## tetragonal Tl2VBr4F2 (I4/mmm)
HSE06 hybrid DFT results
largest sphere-integrated V moment magnitude: 0.75 μ_B

## monoclinic sodium aluminum chromium sulfide Na3AlCr2S6 (C2/m)
r2SCAN meta-GGA results
m_e* at 18° from a: 1.2 m_e
electron effective mass along [010]: 1.3 m_e
m_e* at 18° from the ab-plane normal: 2.6 m_e

## monoclinic tin oxide Sn5O6 (P2_1/c)
r2SCAN+rVV10 results
C46: -5.9 GPa

## tetragonal zirconium trialuminide (001)/orthorhombic strontium zirconate (010) interface
r2SCAN+rVV10 results
smallest cross-interface atomic separation: 1.91 Å
interface dipole Δ: 1.62 eV

## monoclinic palladium gold boride Pd3AuB (C2/m)
r2SCAN meta-GGA results
imaginary part of the interband dielectric function at 3 eV: 8.5
imaginary part of the interband dielectric function at 5 eV: 7.2

## triclinic Ag2CuAsO4 (P1)
r2SCAN meta-GGA results
C45: 7.6 GPa
C46: -2.2 GPa
C56: -4.7 GPa

## monoclinic Si2O3(OH)2 (C2)
r2SCAN+rVV10 results
ΔE_f: -2.36 eV per atom
experimental value: Si2O3(OH)2 (phase not stated): formation enthalpy -499.2 kcal/mol (298 K)

## Fr2VBr6 (I4/mmm)
r2SCAN+U+rVV10 results
n(V 3d) per atom summed over filled states: 3.4
occupied V 3d band centre relative to the VBM: -2.28 eV
n(Br 4p) per atom summed over filled states: 5.5
occupied Br 4p band centre relative to the VBM: -1.45 eV

## trigonal hafnium titanium carbide Hf2Ti2C (P-3m1)
HSEsol results
incompressibility: 137 GPa

## triclinic cadmium orthoborate (Cd3(BO3)2) (P-1)
r2SCAN meta-GGA results
energy offset between the first and second valence bands: 0.11 eV

## Zr2Pt2GaSb (I-42d)
r2SCAN meta-GGA results
lowest optical phonon frequency at Γ (imaginary shown as negative): 98.73 cm⁻¹

## palladium cobalt oxide delafossite
PET-OMAD, Reuss's bound at 300 K, on a structure that the potential relaxed and DFT didn't results
incompressibility: 209 GPa
experimental value: bulk modulus 224 GPa (delafossite, 3rd-order Birch-Murnaghan fit, high-pressure XRD)

## rhombohedral barium thorium antimonide BaThSb2 (R-3m)
PBEsol+SOC results
remark: doubtful: it includes the strain energy of another functional's geometry
ΔE_f: -0.99 eV per atom

## monoclinic Na2Y2B2TeO10 (P2_1/c)
r2SCAN meta-GGA results
low-frequency dielectric constant: 9.7

## rhombohedral tungsten dinitride (WN2) (R-3m)
BEEF-vdW results
V/N: 10.0 Å³ per atom

## ScI3 (R-3), interstitial Li
r2SCAN+rVV10 with HSE06 band edges results
remark: further charges may be stable
emission bandwidth at 300 K for hole capture by a center of charge 0: 0.34 eV